Calculated properties

According to vdW-DF-cx, MgSn2As2 (R-3m) has a net magnetic moment μ of 0.00 μB per atom.
According to r2SCAN meta-GGA, Pr$_{3}$Ag$_{4}$Sn$_{4}$ (#71) (remark: 4f moments left out) has a net magnetic moment μ of 0.00 μB per atom.
According to r2SCAN+rVV10, Ba$_{2}$LaTh$_{2}$Sb$_{3}$S$_{2}$ (#139) has a net magnetic moment μ of 0.00 μB per atom.
According to r2SCAN meta-GGA, Nd6CO7 (P312) (remark: 4f moments left out) has a net magnetic moment μ of 0.00 μB per atom.
At the r2SCAN meta-GGA level, SrSiF6 (R-3) shows a net magnetic moment μ of 0.00 μB per atom.
According to MS2, rock-salt VN (Fm-3m) (remark: in its own antiferromagnetic order) has a net magnetic moment μ of 0.00 μB per atom.
According to r2SCAN meta-GGA, Ba2Sr (Immm) has a net magnetic moment μ of 0.03 μB per atom.
At the r2SCAN+rVV10 level, Na2NbSe3 (P-31m) (remark: the magnetic order is undecided) shows a net magnetic moment μ of 0.17 μB per atom.